InP, carbon–vacancy defect pair (C_{P}–v_{In})
functional: DFT-HSE06
remark: C_P–v_In can rearrange into a lower defect; v_In can rearrange into a lower defect
Eb for Fermi energy at the conduction band edge (positive means attraction): -0.65 eV

2H-MoS2 (space group #194), fluorine–vacancy defect pair (F_{S}–v_{S})
functional: DFT-HSE06
remark: F_S–v_S(+1) has its parts in two layers
Eb for Fermi energy at the valence band edge (positive means attraction): 0.01 eV

monoclinic HfO2 (space group P21/c), Sn on Hf's site next to Zr on Hf's site
functional: DFT-r2SCAN
Eb for Sn_{Hf}[0] + Zr_{Hf}[0] -> (Sn_{Hf}–Zr_{Hf})[0] (positive means attraction): 0.01 eV
Eb for Sn_{Hf}[2-] + Zr_{Hf}[0] -> (Sn_{Hf}–Zr_{Hf})[2-] (positive means attraction): 0.06 eV

bixbyite In2O3 (space group #206), germanium–germanium defect pair (Ge_{In}–Ge_{In})
functional: DFT-HSE06
Eb for Ge_{In}[+] + Ge_{In}[+] -> (Ge_{In}–Ge_{In})[2+] (positive means attraction): -0.50 eV

beta-Si3N4, vacancy–vacancy defect pair (v_{N}–v_{Si})
functional: DFT-HSE06
remark: v_Si can rearrange into a lower defect
Eb for Fermi energy at the valence band edge (positive means attraction): 2.81 eV
Eb for Fermi energy at mid-gap (positive means attraction): 5.06 eV
Eb for neutral pair from neutral constituents (positive means attraction): 5.40 eV

4H-SiC (space group #186), boron–nitrogen defect pair (B_{C}–N_{C})
functional: DFT-HSE06
Eb for B_{C}[0] + N_{C}[+] -> (B_{C}–N_{C})[+] (positive means attraction): 0.13 eV
Eb for B_{C}[-] + N_{C}[+] -> (B_{C}–N_{C})[0] (positive means attraction): 0.52 eV

GaN, arsenic–beryllium defect pair (As_{N}–Be_{Ga})
functional: DFT-HSE06
remark: As_N–Be_Ga can rearrange into a lower defect
Eb for As_{N}[+] + Be_{Ga}[0] + h⁺ -> (As_{N}–Be_{Ga})[2+] (positive means attraction): 2.13 eV
Eb for As_{N}[+] + Be_{Ga}[0] -> (As_{N}–Be_{Ga})[+] (positive means attraction): 1.83 eV
Eb for As_{N}[0] + Be_{Ga}[0] -> (As_{N}–Be_{Ga})[0] (positive means attraction): 1.49 eV
Eb for As_{N}[0] + Be_{Ga}[-] -> (As_{N}–Be_{Ga})[-] (positive means attraction): 0.51 eV

ordered Hf0.5Zr0.5O2 (space group #7), magnesium–scandium defect pair (Mg_{Hf}–Sc_{Hf}), ordered arrangement of the alloy atoms
functional: DFT-HSE06
remark: the host may rearrange around Mg_Hf–Sc_Hf(+2); the host may rearrange around Mg_Hf(+1); a lower state of Mg_Hf(+1) may be missing; the host may rearrange around Sc_Hf(+1)
Eb for Mg_{Hf}[+] + Sc_{Hf}[+] -> (Mg_{Hf}–Sc_{Hf})[2+] (positive means attraction): 1.15 eV

ZnSe, indium–vacancy defect pair (In_{Zn}–v_{Zn})
functional: DFT-r2SCAN
Eb for In_{Zn}[+] + v_{Zn}[-] -> (In_{Zn}–v_{Zn})[0] (positive means attraction): 0.56 eV
Eb for In_{Zn}[+] + v_{Zn}[2-] -> (In_{Zn}–v_{Zn})[-] (positive means attraction): 0.82 eV

HfSiO4 (space group #141), aluminum–vacancy defect pair (Al_{Si}–v_{O})
functional: PBE0
Eb for Al_{Si}[0] + v_{O}[2+] -> (Al_{Si}–v_{O})[2+] (positive means attraction): 1.09 eV
Eb for Al_{Si}[-] + v_{O}[2+] -> (Al_{Si}–v_{O})[+] (positive means attraction): 1.19 eV
Eb for Al_{Si}[-] + v_{O}[+] -> (Al_{Si}–v_{O})[0] (positive means attraction): 0.89 eV
Eb for Al_{Si}[-] + v_{O}[0] -> (Al_{Si}–v_{O})[-] (positive means attraction): -0.23 eV
Eb for Al_{Si}[-] + v_{O}[-] -> (Al_{Si}–v_{O})[2-] (positive means attraction): -0.70 eV
Eb for Al_{Si}[-] + v_{O}[2-] -> (Al_{Si}–v_{O})[3-] (positive means attraction): -1.37 eV

Si, gallium–cobalt defect pair (Ga_{Si}–Co_{i})
functional: DFT-r2SCAN
Eb for Ga_{Si}[-] + Co_{i}[+] -> (Ga_{Si}–Co_{i})[0] (positive means attraction): 0.56 eV

tungstenite (WS2) (space group #194), carbon–vacancy defect pair (C_{S}–v_{S})
functional: DFT-HSE06
Eb for Fermi energy at the valence band edge (positive means attraction): 1.24 eV
Eb for Fermi energy at mid-gap (positive means attraction): 1.01 eV
Eb for neutral pair from neutral constituents (positive means attraction): 1.24 eV

CdTe, silver–phosphorus defect pair (Ag_{Cd}–P_{Te})
functional: DFT-HSE06
remark: the host may rearrange around Ag_Cd–P_Te(0)
Eb for neutral pair from neutral constituents (positive means attraction): 0.68 eV

ZrSiO4 (space group #141), phosphorus–phosphorus defect pair (P_{Si}–P_{Si})
functional: DFT-HSE06
Eb for P_{Si}[+] + P_{Si}[+] -> (P_{Si}–P_{Si})[2+] (positive means attraction): -0.24 eV
Eb for P_{Si}[-] + P_{Si}[+] -> (P_{Si}–P_{Si})[0] (positive means attraction): 0.25 eV
Eb for P_{Si}[-] + P_{Si}[-] -> (P_{Si}–P_{Si})[2-] (positive means attraction): -0.17 eV

anatase TiO2 (space group #141), nitrogen–vacancy defect pair (N_{O}–v_{O})
functional: DFT-HSE06
remark: N_O–v_O(+7) may not be converged; a level of N_O–v_O may be missing
Eb for N_{O}[5+] + v_{O}[2+] -> (N_{O}–v_{O})[7+] (positive means attraction): -0.35 eV

zinc blende BN, sulfur–silicon defect pair (S_{N}–Si_{B})
functional: DFT-r2SCAN
Eb for S_{N}[+] + Si_{B}[+] -> (S_{N}–Si_{B})[2+] (positive means attraction): -2.11 eV
Eb for S_{N}[+] + Si_{B}[0] -> (S_{N}–Si_{B})[+] (positive means attraction): -0.57 eV
Eb for S_{N}[+] + Si_{B}[-] -> (S_{N}–Si_{B})[0] (positive means attraction): 0.39 eV